DFT results

molybdenum(VI) oxide (space group P4/nmm, No. 129); r2SCAN+D4; cell volume (8 atoms) 112.7 Å³
double perovskite strontium aluminum tantalate; DFT (PBEsol); volume of the conventional unit cell 466.9 Å³; number of formula units Z 4
thortveitite-type zinc pyrophosphate; MACE-MPA-0 (machine-learned potential); conventional cell volume (22 atoms) 246.8 Å³
rorisite (CaFCl) (space group P4/nmm, No. 129); PET-OMat-S (machine-learned potential); conventional cell volume (Z = 2) 106.0 Å³; volume per atom 17.67 Å³
AlAg (space group Pm-3m); DFT (PBE); unit-cell volume (2 atoms) 33.90 Å³
SrCu₂PdO₄ (strontium copper palladium oxide) (space group P4/mmm, No. 123); r2SCAN meta-GGA; volume of the unit cell (Z = 1) 108.8 Å³
TiIr (space group Cmmm); PET-OMat-S (machine-learned potential); volume of the unit cell (Z = 4) 120.6 Å³
Li₃Nd₂BiTe₂O₁₂ (space group I4₁/acd, No. 142); r2SCAN meta-GGA; cell volume (Z = 8) 1994 Å³
Y2C electride (space group R-3m); rev-vdW-DF2; unit cell volume (hexagonal axes, Z = 3) 204.4 Å³; volume per atom 22.71 Å³
In₄PAs₂Sb (space group P4̄m2, No. 115); r2SCAN meta-GGA; cell volume V (8 atoms) 234.8 Å³; volume per atom 29.35 Å³
LaPtIrGe₂ (lanthanum platinum iridium germanide) (space group I4̄m2, No. 119); DFT (PBEsol); cell volume V 183.8 Å³; number of formula units Z 2
Nb2IrCo (space group P4/mmm); MACE-MPA-0 (machine-learned potential); unit cell volume 61.30 Å³; number of formula units Z 1
CoScO₃ (cobalt scandium oxide) (space group Pnma, No. 62); r2SCAN+U; unit cell volume 185.2 Å³; number of atoms in the cell 20
Mg-Pd compound Mg₇Pd (space group Im3̄m, No. 229); r2SCAN meta-GGA; volume of the unit cell 319.8 Å³; number of formula units Z 2
germanium arsenide (space group C2, No. 5); r2SCAN+D4; cell volume 927.2 Å³; number of formula units Z 20
Mn-Pt compound MnPt₅ (space group Cmmm, No. 65); MACE-MPA-0 (machine-learned potential); unit cell volume 184.2 Å³; number of formula units Z 2